At the PET-MAD-S 1.6 (machine-learned potential) level, ZnPo (space group No. 216) shows a cell volume of 253.2 Å³, a number of formula units Z of 4 and a volume per atom of 31.65 Å³.
At the DFT-r2SCAN level, LaSc4Zn5 (space group P4/mmm) shows a unit cell volume (10 atoms) of 198.4 Å³.